Calculated properties

Compound & Space group & Case & Theory & Remark & Result \\
\hline
monoclinic BaMoO4 & P21/m & Co_Mo center & r2SCAN with HSE06 band edges & - & E_ZPL (electron capture, initial charge 0) 3.04 eV; dFC (electron capture, initial charge state 0) 0.79 eV; average vibrational quantum for electron capture by a centre of charge 0 64 meV; classical barrier for nonradiative electron capture in the 0 charge state 1.61 eV; emission peak energy for radiative electron capture in charge state 0 2.25 eV; emission FWHM at 300 K for electron capture in charge state 0 0.58 eV \\
NaGaAs & C2/m & neutral Ga-on-As antisite, 36-atom cell, from the pure elements & r2SCAN & - & formation energy E_f 2.2 eV \\
HfGeO4(001) deposited on t-HfO2(001) & - & - & r2SCAN+rVV10 with HSE06 band edges & - & valence-band offset (film minus the substrate) -0.23 eV; conduction-band offset (film minus the substrate) -0.29 eV \\
tetragonal SrIrGa6 & P4/mmm & - & PBEsol + spin-orbit coupling & - & resistivity ρa at T = 300 K 22 micro-ohm cm; resistivity parallel to c at 300 K 38 micro-ohm cm \\
trigonal SrAs2O6 & P-31m & As_i center & r2SCAN with HSE06 band edges & - & photoluminescence linewidth at 300 K for recombination of a valence-band hole with the defect in charge state +2 0.80 eV \\
hexagonal SrCaPd4In2 & P-6m2 & - & r2SCAN & - & lightness in the CIE L*a*b* color space 78; color coordinate a* -2; CIELAB b* (+ yellow, − blue) 7; chroma (C*ab) 7 \\
monoclinic BaIrIn & C2/m & - & r2SCAN & - & plasma frequency 2.48 eV; square root of the mean-square Fermi velocity 3.42 ×10⁵ m/s; product of resistivity and mean free path 31.3 ×10⁻¹⁶ Ω m²; lowest free-carrier plasma energy 1.75 eV; largest principal value of ωp 3.06 eV; ρλ product along the best axis 20.2 ×10⁻¹⁶ Ω m² \\
rhombohedral Ba2IrCuGa6 & R-3m & - & r2SCAN & - & G 31.2 GPa; Young's modulus 81.5 GPa; Poisson ratio 0.31; density ρ 7.14 g cm⁻³; inverse volume compressibility 70.4 GPa; Ranganathan–Ostoja-Starzewski anisotropy index 1.6 \\
BaEuZnTe3 & Cmcm & - & r2SCAN+rVV10 & - & nearest-neighbour Zn–Te distance 2.65 Å; nearest-neighbour Eu–Te distance 3.18 Å; nearest-neighbour Ba–Te distance 3.50 Å \\
Tl5SbSe4Cl2 & Amm2 & - & r2SCAN+rVV10 & - & Vzz at the Sb nucleus -1.47 ×10²¹ V/m²; η of the EFG at Sb 0.08; Sb quadrupolar coupling magnitude 19.3 MHz; highest Sb NQR frequency 5.79 MHz; Vzz at the Cl nucleus -2.17 ×10²¹ V/m²; η of the EFG at Cl 0.12 \\
FeScAlCrTe6 & P21/m & - & r2SCAN+rVV10 & - & net magnetic moment μ 0.0 μB/atom \\
BaTi2O5(001) deposited on Bi2TeO6(111) & - & - & r2SCAN+rVV10 with HSE06 band edges & - & valence-band offset (film minus the substrate) 0.58 eV; conduction-band offset (film minus the substrate) 1.19 eV \\
monoclinic Rb6Au2I3Br & C2/m & - & r2SCAN+rVV10 & - & calculated min. direct gap (incl. SOC) 3.58 eV \\
tetragonal Ba4In2Te2Se5 & P4/mbm & F_Se center, 2a site (0, 0, 0), most favorable growth conditions for the defect & r2SCAN+rVV10 with HSE06 band edges & - & formation energy at the VBM for charge state +1 -0.61 eV; formation energy at the VBM for charge state -1 3.72 eV \\
rhombohedral ScMgAu4Al2 & R-3m & - & r2SCAN & - & plasma frequency 5.88 eV; square root of the mean-square Fermi velocity 7.81 ×10⁵ m/s; product of resistivity and mean free path 12.1 ×10⁻¹⁶ Ω m²; lowest free-carrier plasma energy 5.66 eV; largest principal value of ωp 6.30 eV; ρλ product along the best axis 10.6 ×10⁻¹⁶ Ω m² \\
tetragonal Mg3ZrAg4 & P4/mmm & - & r2SCAN & - & λ at the reflectance dip 610 nm; dip reflectance 55 % \\
tetragonal BaSrTiO4 & I4mm & - & r2SCAN & - & electronic dielectric constant 4.66; refractive index (RI) 2.16; birefringence 0.050; sub-gap reflectivity R 0.134; optical polarizability 13.3 Å³ per formula unit; frequency of the highest polar LO mode 656 cm⁻¹ \\
monoclinic K3Sr2NpS6 & C2/m & - & r2SCAN+rVV10 & - & K 3p orbital occupancy per atom 6.0; normalized first moment of the occupied K 3p projected density of states about the VBM -13.03 eV; Np 6d orbital occupancy per atom 2.6; Np 5f orbital occupancy per atom 3.9; normalized first moment of the occupied Np 5f projected density of states about the VBM -0.99 eV; S 3p orbital occupancy per atom 5.0 \\
orthorhombic Y2CoRu3P4 & C222 & (001) plane strained biaxially by -1% & r2SCAN & - & frequency of the lowest Γ-point optical mode (negative values denote imaginary frequencies) 113.6 cm⁻¹ \\
cubic MnNi3S4 & P-43m & (110) plane strained biaxially by -1.5% & HSE06 & - & mean density of states in a window of roughly ±0.2 eV centred on EF 0.329 states/eV per atom; energy relative to the unstrained structure 2.918 meV per atom; average of the two in-plane principal stresses (tension taken as positive) -1.915 GPa \\
rhombohedral AlBAs2 & R3m & uniaxially strained by -2% along [1-100] & CAM-B3LYP & doubtful: the step to a band edge, which was taken from another method's bands, may not hold here & calculated bandgap 3.9 eV \\
triclinic ordered Hf0.875Zr0.125O2 & P-1 & - & r2SCAN & - & B0 204 GPa \\
monoclinic Al3BAs2P2 & Cm & - & GAM & - & εs 11 \\
tetragonal Sc3Rh2Pt & P4/mmm & - & HSE06 & - & single-crystal elastic constant C11 119.6 GPa; single-crystal elastic constant C12 209.5 GPa; single-crystal elastic constant C13 132.6 GPa; single-crystal elastic constant C33 168.8 GPa; single-crystal elastic constant C44 56.04 GPa \\